LDA gives the V(Ti)^0 defect in Sr2TiTaO6 (space group Fm-3m) (cell size N_atoms = 40) a DOS within ~0.4 eV of E_F of 0.004 states/eV per atom.

r2SCAN+rVV10 predicts that C10H6Br6HgN2 (space group C2/m) has a stiffness matrix element C11 of 27.2 GPa, a stiffness matrix element C12 of 8.0 GPa, a stiffness matrix element C13 of 8.6 GPa, a stiffness matrix element C22 of 28.0 GPa, a stiffness matrix element C23 of 7.9 GPa and a stiffness matrix element C33 of 23.7 GPa.